Computed values

When Y₃Co₃Ru (space group Cmcm) is calculated with DFT (r2SCAN), the energy above hull is 63 meV/atom, the cohesive energy is 4.85 eV/atom, the states at Fermi level is 0.62 per eV per atom, the unenhanced Sommerfeld coefficient is 10.22 mJ/(mol K²) and the density is 6.78 g/cm³. We ran DFT (r2SCAN) on HfAuSi (space group Pnma) and found that its energy above hull is 33 meV/atom, its cohesive energy is 5.39 eV/atom, its states at Fermi level is 0.38 per eV per atom, its unenhanced Sommerfeld coefficient is 2.70 mJ/(mol K²), its density is 13.15 g/cm³ and its formation energy with spin-orbit coupling is -0.602 eV/atom.